Calculated properties

When Ti3Ag2In3 [Immm] is calculated with r2SCAN, the bulk elastic modulus is 100 GPa.
When GaZr4S8 [R-3m, No. 166] is calculated with r²SCAN+rVV10, the bulk elastic modulus is 26 GPa.
We ran r2SCAN on Pd2Se3 [R-3c, No. 167] and found that its bulk elastic modulus is 101 GPa.
When CoPd2IrGe8 [C2, No. 5] is calculated with PET-OMat-S (machine-learned potential), the bulk elastic modulus is 116 GPa.
We ran r2SCAN on Hf5GaSn3 [P63/mcm, No. 193] and found that its bulk elastic modulus is 124 GPa.
We ran r2SCAN on defect chalcopyrite ZnGa2S4 [I-4] and found that its bulk elastic modulus is 51 GPa.
We ran r2SCAN on Sc2CoCuGa4 [Amm2, No. 38] and found that its bulk elastic modulus is 115 GPa.
We ran r²SCAN+rVV10 on Yb(OH)Cl [P63mc] and found that its bulk elastic modulus is 52 GPa.
When FeAsS4 [C2/m, No. 12] is calculated with rVV10 (remark: not the ground state), the bulk elastic modulus is 45 GPa.
We ran r2SCAN on Sc2MnAuC [P4/mmm, No. 123] and found that its bulk elastic modulus is 122 GPa.
We ran r²SCAN+rVV10 on MnAl2Te4 [P-3m1] and found that its bulk elastic modulus is 30 GPa.
When BaPd2Al5 [P4mm, No. 99] is calculated with r2SCAN, the bulk elastic modulus is 79 GPa.
When Ni5Si [P-62m, No. 189] is calculated with MACE-MPA-0 (machine-learned potential), the bulk elastic modulus is 196 GPa.
We ran HSE06 on GaSc2AlN4 [Pmmm, No. 47] and found that its bulk elastic modulus is 228 GPa.
We ran r²SCAN+rVV10 on AgZr4Se8 [R-3m] and found that its bulk elastic modulus is 42 GPa.
When CaMg2N2 [P-3m1, No. 164] is calculated with r2SCAN, the bulk elastic modulus is 111 GPa.